With r2SCAN, we obtain for Sc<sub>3</sub>Au<sub>4</sub>Ga<sub>4</sub> (Immm, #71) a L* of 74, an a* (CIELAB colour) of 1, a b* coordinate in CIELAB colour space of -2 and a chroma in the CIE L*a*b* colour space of 2.